DFT results

r2SCAN+U+rVV10 gives GdCrCl6 [C2] a DOS-weighted average of E − E_VBM over occupied Cl 3p states of -1.73 eV.